YSeS (Immm) by DFT-r2SCAN → energy separation ΔE to the next valence band 0.05 eV
Y3RuZn2 (P4/mmm) by DFT-HSE06 → ΔHf -0.45 eV per atom
Rb2PbO2 (P-1) by r2SCAN+rVV10 → ΔE_hull 0.0 meV atom⁻¹, cohesive energy (E_coh) 3.50 eV per atom, theoretical density 5.59 g cm⁻³, formation energy E_f calculated with spin–orbit coupling (SOC) -1.379 eV per atom
YCuZnAs2(10-12) (P3m1), outermost layer As, subsurface YCu, from the bulk band edges by DFT-r2SCAN → conduction band minimum below the vacuum level 3.67 eV
Hf5Al3C (P63/mcm) by DFT-r2SCAN → theoretical VBM–CBM gap 0.00 eV
Y3MgC3 (Pmma) by r2SCAN+rVV10 → ε2^inter(0.5 eV) 40, ε2^inter(0.75 eV) 27, ε2^inter(1 eV) 21, ε2^inter(1.25 eV) 15, ε2^inter(1.5 eV) 11, ε2^inter(2 eV) 7.3
siderite (FeCO3) by r2SCAN+D4 → B0 128 GPa; vs observed: bulk modulus = 117 GPa
H6SeSBr2 (R3m), -0.5% (0001) biaxial strain by HSE06+BSE → ground-state direct-exciton binding energy 0.764 eV, lowest bright exciton energy 4.864 eV, BSE refractive index at 589 nm 2.249
Li6NI3 (I4/m) by DFT-r2SCAN → non-SOC r2SCAN band gap 3.13 eV
Pmmn Cu3Sn(100) on R-3c Fe2O3(01-12) by r2SCAN+rVV10 → shortest film–substrate distance 1.97 Å, interface dipole potential step ΔV -0.04 eV
I4/m Ti5Se4(100) on P63mc AlN(10-10), fit 2 by r2SCAN+rVV10 (remark: this method failed a lab check: work of separation) → ideal work of separation (W_sep) 0.787 J/m2
Sr2FeO3 (Immm) by DFT-r2SCAN → ΔHf -2.50 eV per atom